Computed values

DFT (r2SCAN) predicts that a film of Ti3Au on 3C-SiC(110) has an interface energy of 0.90 J/m².
DFT (r2SCAN) predicts that MgSiB2O6 (R-3, rhombohedral) has an electrons per atom (filled shells, Si 3p) of 1.0, a band centre from the valence band top (filled shells, Si 3p) of -5.84 eV, an electrons per atom (filled shells, B 2p) of 1.0, a band centre from the valence band top (filled shells, B 2p) of -4.90 eV, an electrons per atom (filled shells, O 2p) of 5.1 and a band centre from the valence band top (filled shells, O 2p) of -3.08 eV.
r²SCAN+rVV10 gives In5AgTe8 (P-42m, tetragonal) (T = 300 K) a frequency below which heat is carried (50%) of 26 cm-1 and a frequency below which heat is carried (90%) of 51 cm-1.
DFT (r2SCAN) gives mückeite (NiCuBiS3) (T = 300 K) a lattice thermal conductivity of 2.3 W/(m K), an isotopically pure lattice thermal conductivity of 2.4 W/(m K), a lattice thermal conductivity in 100 nm grains of 1.3 W/(m K), a lattice thermal diffusivity of 1.2 mm²/s, an isochoric heat capacity of 1.97 MJ/(m³ K) and a heat capacity weighted anharmonic linewidth percent of frequency of 1.9.
DFT (r2SCAN) predicts that Zr3C2As (P63/mmc) has an absorption of a small sphere in water (400 to 700 nm) of 15 μm²/μm³ and an absorption of a small sphere in water (700 to 1350 nm) of 6.3 μm²/μm³.
r²SCAN+rVV10 gives monolayer Bi2Se3 on a VSe2 electrode a unrelaxed work of separation of 0.270 J/m², a spacing of 3.322 Å and a work function of the contact of 5.228 eV.
r²SCAN+rVV10 predicts that C22H16N2 (P-1, triclinic) has a bulk over shear modulus of 2.40, a longitudinal sound speed of 4.08 km/s, a transverse sound speed of 2.11 km/s, a mean sound speed of 2.36 km/s, a Debye temperature of 328 K and a minimum lattice thermal conductivity of 1.0 W/(m K).
hybrid DFT (HSE06) gives Cu4YMg (F-43m, cubic) a lowest optical phonon at the zone centre (negative if imaginary) of 117.3 cm⁻¹.
hybrid DFT (HSE06) predicts that an arsenic dopant on a gallium site in glassy InGaZnO4 (remark: this method failed its lab check; a learned potential made the glass; often metastable) has a standard deviation over sites of the transition level above valence band (+2/+1) of 0.30 eV.
DFT (r2SCAN) predicts that the (010) facet of AlScLa2O6 (P2_1/c, monoclinic) has a surface energy of 1.4 J/m2.
DFT (r2SCAN) gives ZnPt3Ca2Si4 (P-4m2, tetragonal) a unscreened plasma energy of free electrons of 5.28 eV, a least unscreened plasma energy over polarisations of 3.99 eV, a lowest plasmon of 17.03 eV, a plasmonic quality −ε1/ε2 at 633 nm of 0.72, a sunlight absorbed by an opaque piece of 36 % and a daylight through a 10 nm film of 40 %.
DFT (r2SCAN) predicts that CdBeSi2As4 (I-4, tetragonal) has a rms displacement at 298 K (Be, c) of 0.101 Å, a rms displacement at 298 K (Be, perpendicular to c) of 0.103 Å, a rms displacement at 298 K (Cd, c) of 0.107 Å, a rms displacement at 298 K (Cd, perpendicular to c) of 0.103 Å, a rms displacement at 298 K (Si, c) of 0.081 Å and a rms displacement at 298 K (Si, perpendicular to c) of 0.084 Å.